{"compound": "Tm3S4", "space_group": "Cmmm", "method": "r²SCAN+rVV10", "unit cell volume [Å³]": 312.1, "number of formula units Z": 2, "volume per atom [Å³]": 22.29}
{"compound": "Mg2AlGa3O8", "space_group": "#8", "method": "PBEsol", "unit cell volume [Å³]": 282.5, "number of formula units Z": 2}